r2SCAN+D3(BJ) gives 1T-PtSe2 (P-3m1) a unit cell volume of 62.87 Å³ and a number of formula units Z of 1.